Computed values

P-4m2 InGaP2(100) [zincblende (110)] covered by P41212 SiO2(100) | r2SCAN+rVV10 | shortest nearest-neighbour distance across the interface 1.66 Å
Fm-3m NiO(100) covered by Fd-3m C(100) | r2SCAN+rVV10 | shortest nearest-neighbour distance across the interface 1.43 Å
P-3m1 SrMg2N2(0001) covered by Fm-3m PtSn2(111) | r2SCAN+rVV10 | shortest nearest-neighbour distance across the interface 2.18 Å | interface dipole 1.69 eV
C2/c PrNbO4(22-1) covered by P63/mcm Hf5Al3N(0001) | r2SCAN+rVV10 | shortest nearest-neighbour distance across the interface 1.96 Å | interface dipole -0.07 eV
P63/mmc Pt2B(0001) on Cmcm SnSe(010) | r2SCAN+rVV10 | shortest nearest-neighbour distance across the interface 2.65 Å | interface dipole 1.37 eV
P-43m Cu3TaS4(100) covered by Fm-3m NaCl(100) | r2SCAN+rVV10 | shortest nearest-neighbour distance across the interface 2.40 Å
Pnma SrH2(011) covered by Fm-3m PaN(110) | r2SCAN+rVV10 | shortest nearest-neighbour distance across the interface 2.27 Å | interface dipole 0.60 eV
C2/c VS4(11-1) covered by P6/mmm TiB2(10-11) | r2SCAN+rVV10 | shortest nearest-neighbour distance across the interface 1.83 Å | interface dipole -0.22 eV
P42/mmc PtS(101) covered by P63/mmc MnSb(10-10) | r2SCAN+rVV10 | shortest nearest-neighbour distance across the interface 2.34 Å | interface dipole -0.559 eV
F-43m AlSb(110) covered by I41md NbP(001) | r2SCAN+rVV10 | shortest nearest-neighbour distance across the interface 2.61 Å
Fm-3m TiN(100) on Fm-3m Li3Sb(100), fit 3 | r2SCAN+rVV10 | shortest nearest-neighbour distance across the interface 1.93 Å | interface dipole 0.341 eV
P41212 MgAs4(101) covered by P6/mmm YGa2(10-11) | r2SCAN+rVV10 | shortest nearest-neighbour distance across the interface 2.39 Å | interface dipole -0.138 eV